Computed values

Calculations on Nd on Ba's site in cubic BaF2 (space group Fm-3m) (in the growth that favours it most) with r2SCAN with HSE06 band edges (remark: further charges may be stable) yield a formation energy with Fermi level in mid gap of -2.85 eV.

With r2SCAN + SOC, we obtain for n-type carriers in Ca₂BN₂Cl (space group Pnma, #62) a Seebeck coefficient at 600 K (doping 1e+18 per cm³) of -486 μV/K, a Seebeck coefficient at 600 K (doping 1e+19 per cm³) of -291 μV/K, a Seebeck coefficient at 600 K (doping 1e+20 per cm³) of -124 μV/K and a Seebeck coefficient at 600 K (doping 1e+21 per cm³) of -78 μV/K.

With DFT-r2SCAN, we obtain for Ca₆Sn₂Ge (space group P-62m, #189) (for T = 600 K) a lattice thermal conductivity (a) of 0.72 W/(m K), a lattice thermal conductivity (b) of 0.72 W/(m K) and a lattice thermal conductivity (c) of 0.79 W/(m K).

With PBEsol + SOC, we obtain for Ta₈W (space group I4/mmm, #139) a resistivity at 300 K of 16.0 μΩ cm.

With DFT-r2SCAN, we obtain for ordered Mg₀.₅Hg₀.₅S (space group Cm, #8) (for T = 300 K) a frequency below which heat is carried in 100 nm grains (50%) of 98 cm-1 and a frequency below which heat is carried in 100 nm grains (90%) of 161 cm-1.

With r2SCAN+rVV10, we obtain for ordered W₀.₂₅Mo₀.₇₅S₂ (space group P-6m2, #187) (for T = 600 K) a frequency below which heat is carried (50%) of 111 cm-1 and a frequency below which heat is carried (90%) of 162 cm-1.

Calculations on Sc2SbBi (space group Pbcm) with DFT-PBEsol yield a density of states within about 0.4 eV of the Fermi level of 0.296 states/eV per atom.

With r2SCAN+rVV10, against HSE06's band edges, we obtain for Bi on S's site in 2H-WS2 (space group P63/mmc) a defect's acceptor level, above the valence-band top of 0.30 eV and a defect's deepest level, from the nearer band edge of 0.30 eV.

Calculations on Zr2TiPdN (space group P4/mmm) with DFT-r2SCAN yield a plasma frequency of 3.96 eV, a rms Fermi velocity of 3.71 ×10⁵ m/s, a resistivity times mean free path of 13.0 ×10⁻¹⁶ Ω m², a lowest plasma frequency of 3.91 eV, a highest plasma frequency of 4.05 eV and a resistivity times mean free path along best axis of 11.3 ×10⁻¹⁶ Ω m².

Calculations on Cs₂PdSb₂ (space group Cmcm, #63) with r2SCAN+rVV10 yield a bulk over shear modulus of 2.17, a longitudinal sound speed of 2.39 km/s, a transverse sound speed of 1.28 km/s, a mean sound speed of 1.43 km/s, a Debye temperature of 126 K and a minimum lattice thermal conductivity of 0.24 W/(m K).

Calculations on Na₄LiCuF₈ (space group Cmmm, #65) with DFT-r2SCAN yield a hole mass (along a) of 28 m_e.

With DFT-r2SCAN, we obtain for Sr₂Ir₂AlSi (space group P4mm, #99) ((001)-plane biaxial strain: -4.5%, cell clamped out of plane) a lowest optical phonon at the zone centre (negative if imaginary) of 109.8 cm⁻¹.